Simulation summary

Formula  Space group  Functional  Remark  Result
Fe<sub>4</sub>Hf<sub>4</sub>Si<sub>7</sub>  #139  r2SCAN  -  E<sub>f</sub> -0.6 eV/atom
GeLi<sub>2</sub>NpSe<sub>4</sub>  #10  HSE06  -  computed lowest direct bandgap 1.03 eV
Cu2GaTe2Se  Cc  r2SCAN+rVV10  -  resistivity–mean free path product along the worst axis 42.1 ×10⁻¹⁶ Ω m²
CrI<sub>6</sub>TlV  #149  HSE06  -  computed E<sub>gap</sub> 1.3 eV
KCaVBr6  C2/c  r2SCAN+U+rVV10  -  effective density of states in the valence band at 300 K 3.9e+20 cm^-3; VB1–VB2 splitting in the spin channel of the VBM 0.00 eV; absolute energy difference between the majority- and minority-spin VBMs 0.45 eV
B<sub>4</sub>Ir<sub>4</sub>Nd  #86  r2SCAN  -  11 component of the elastic stiffness tensor in Voigt notation 338 GPa; 12 component of the elastic stiffness tensor in Voigt notation 184 GPa; 13 component of the elastic stiffness tensor in Voigt notation 192 GPa; 33 component of the elastic stiffness tensor in Voigt notation 421 GPa; 44 component of the elastic stiffness tensor in Voigt notation 88.6 GPa; 66 component of the elastic stiffness tensor in Voigt notation 93.6 GPa
Ag<sub>5</sub>Ga<sub>3</sub>Sr<sub>2</sub>  #115  r2SCAN  -  average Bader volume per Sr atom 19.8 Å^3; average Bader volume per Ag atom 23.7 Å^3; average Bader volume per Ga atom 21.0 Å^3
HfPt  #129  HSE06  without LO-TO splitting  highest optical phonon frequency at Γ 149 cm⁻¹